SnBi2SrO6 (space group No. 146) by r2SCAN meta-GGA → Kurtz–Perry effective second-harmonic generation coefficient dKP 7.08 pm/V, max. d_SHG (all polarizations parallel) 9.77 pm/V, Miller coefficient 0.104 pm/V